When Fe4Ni3Pt4 (Immm) is calculated with r²SCAN, the energy above hull is 67 meV/atom, the cohesive energy is 5.25 eV/atom, the states at Fermi level is 0.66 per eV per atom, the unenhanced Sommerfeld coefficient is 17.1 mJ/(mol K²), the density is 13.67 g/cm³ and the formation energy with spin-orbit coupling is -0.212 eV/atom.

We ran r²SCAN on orthorhombic ordered CoSb₀.₅P₀.₅ (Pmmn) and found that its energy above hull is 120 meV/atom, its cohesive energy is 4.09 eV/atom, its states at Fermi level is 0.55 per eV per atom, its unenhanced Sommerfeld coefficient is 2.62 mJ/(mol K²), its density is 8.04 g/cm³ and its formation energy with spin-orbit coupling is -0.238 eV/atom.

We ran r²SCAN on tetragonal Ti₄NbNi (P4/mmm) and found that its energy above hull is 63 meV/atom, its cohesive energy is 5.05 eV/atom, its states at Fermi level is 1.09 per eV per atom, its unenhanced Sommerfeld coefficient is 15.36 mJ/(mol K²) and its density is 5.91 g/cm³.

When amorphous Co-P-B (25 at.% P and 13 at.% B, balance Co) is calculated with r²SCAN (remark: a learned potential made the glass), the vibrational entropy at 300 K is 2.84 k_B per atom and the zero-point energy is 51.7 meV/atom.

When orthorhombic CaLaAl₃O₇ (Cmm2) is calculated with r²SCAN, the isochoric heat capacity (50 K) is 31 J/(mol K), the isochoric heat capacity (100 K) is 86 J/(mol K), the isochoric heat capacity (200 K) is 164 J/(mol K), the isochoric heat capacity (298 K) is 211 J/(mol K), the isochoric heat capacity (600 K) is 269 J/(mol K) and the isochoric heat capacity (1000 K) is 288 J/(mol K).

We ran PBEsol+DMFT on the (111) cubic Co₈N surface (Fm-3m) (16.4 Å thick layer) and found that its electronic heat capacity coefficient γ is 172.89 mJ/(mol K²).

We ran r²SCAN on tetragonal Ni₁₂Sn₃Te (P4/mmm) and found that its energy above hull is 61 meV/atom, its cohesive energy is 4.32 eV/atom, its states at Fermi level is 0.47 per eV per atom, its unenhanced Sommerfeld coefficient is 17.8 mJ/(mol K²), its density is 9.79 g/cm³ and its formation energy with spin-orbit coupling is -0.072 eV/atom.

When Nd2CoGe2 (C2/m) is calculated with r²SCAN, the energy above hull is 52 meV/atom, the states at Fermi level is 0.49 per eV per atom, the unenhanced Sommerfeld coefficient is 5.75 mJ/(mol K²), the density is 7.47 g/cm³ and the net moment without 4f moments is 0.00 μB per formula unit.

When tetragonal Ca₂MgNi₄Sb₃ (P-4m2) is calculated with r²SCAN, the energy above hull is 52 meV/atom, the cohesive energy is 3.75 eV/atom, the states at Fermi level is 0.51 per eV per atom, the unenhanced Sommerfeld coefficient is 12.0 mJ/(mol K²), the density is 6.12 g/cm³ and the formation energy with spin-orbit coupling is -0.532 eV/atom.

We ran r²SCAN+rVV10, harmonic, at constant volume on rhombohedral ordered AcTe₀.₅Se₀.₅ (R-3m) and found that its harmonic heat capacity at 298 K by r2SCAN is 48.8 J/(mol K).

When amorphous Se-Sn-Sb-Ge (13 at.% Sn, 6 at.% Sb and 5 at.% Ge, balance Se) is calculated with r²SCAN+rVV10 (remark: a learned potential made the glass), the vibrational entropy at 300 K is 5.22 k_B per atom and the zero-point energy is 24.5 meV/atom.

We ran r²SCAN on orthorhombic CaLaCo₂ (Amm2) and found that its energy above hull is 154 meV/atom, its cohesive energy is 3.75 eV/atom, its states at Fermi level is 0.47 per eV per atom, its unenhanced Sommerfeld coefficient is 4.44 mJ/(mol K²) and its density is 5.25 g/cm³.

When AgZn3Ga3 (P63/m) is calculated with r²SCAN, the energy above hull is 120 meV/atom, the cohesive energy is 2.16 eV/atom, the states at Fermi level is 0.32 per eV per atom, the unenhanced Sommerfeld coefficient is 5.32 mJ/(mol K²) and the density is 7.41 g/cm³.

We ran r²SCAN+rVV10 on rhombohedral MnSiTe₃ (R-3) and found that its energy above hull is 0.0 meV/atom, its cohesive energy is 3.45 eV/atom, its states at Fermi level is 0.37 per eV per atom, its unenhanced Sommerfeld coefficient is 4.40 mJ/(mol K²), its density is 5.50 g/cm³ and its formation energy with spin-orbit coupling is -0.288 eV/atom.

When amorphous Te-Se-Sb (32 at.% Se and 30 at.% Sb, balance Te) is calculated with r²SCAN+rVV10 (remark: a learned potential made the glass), the vibrational entropy at 300 K is 5.82 k_B per atom and the zero-point energy is 19.0 meV/atom.

We ran r²SCAN on Ta3W (Immm) and found that its vibrational entropy (50 K) is 13.6 J/(mol K), its vibrational entropy (100 K) is 50.8 J/(mol K), its vibrational entropy (200 K) is 108.8 J/(mol K), its vibrational entropy (298 K) is 146.4 J/(mol K), its vibrational entropy (600 K) is 214.8 J/(mol K) and its vibrational entropy (1000 K) is 265.6 J/(mol K).